According to vdW-DF3-opt1, CuLiPd6Pt4 [I4/mmm] has a unit-cell volume (Z = 2) of 343.5 Å³.
At the r2SCAN meta-GGA level, Ga2Pd2PtRh [Pmc2_1] shows a unit cell volume (Z = 2) of 173.4 Å³.
According to r2SCAN meta-GGA, Au2CsF7 [Ccce] has a unit cell volume (Z = 4) of 710.0 Å³.
According to DFT (PBE), Cs3NbPb2Sn3 [Cmcm] has a cell volume of 1574 Å³ and a number of formula units Z of 4.
At the r2SCAN meta-GGA level, Ag2Ba2Sn [Immm] shows a cell volume V (Z = 2) of 310.5 Å³.
At the r2SCAN meta-GGA level, BNV3 [Cmcm] shows a cell volume of 197.0 Å³, a number of atoms in the cell of 20 and a volume per atom of 9.850 Å³.
According to r2SCAN+rVV10, Nb6AlGa [Pm-3] has a conventional cell volume (8 atoms) of 137.3 Å³.
According to MACE-MPA-0 (machine-learned potential), SrAl2ZrO6 [R32] has a unit cell volume (hexagonal axes, Z = 3) of 315.9 Å³.